We ran r2SCAN with HSE06 band edges on 3C-SiC (110) covered by YIn3 (remark: this method failed its lab check) and found that its electron barrier is 0.76 eV and its hole barrier is 1.46 eV. We ran r2SCAN+rVV10 with HSE06 band edges on I4/mmm Pt2Si(100) on C2/m Ga4GeO8(20-1) (remark: this method failed a lab check: a barrier's change between two metals on one substrate) and found that its electron barrier is -0.18 eV and its hole barrier is 4.43 eV. We ran r2SCAN with HSE06 band edges on CdS (0001) covered by Mo (remark: this method failed a lab check: a barrier's change between two contacts on one III–V crystal; this method failed a lab check: a barrier's change between two nitrides or other such compounds on Si or Ge) and found that its electron barrier is -0.0588 eV and its hole barrier is 2.22 eV. When PtSi (101) (Pnma) on top of BP (110) (F-43m) is calculated with r2SCAN+rVV10 with HSE06 band edges (remark: this method failed a lab check: a barrier's change between two metals on one substrate), the electron barrier is 1.13 eV and the hole barrier is 0.82 eV.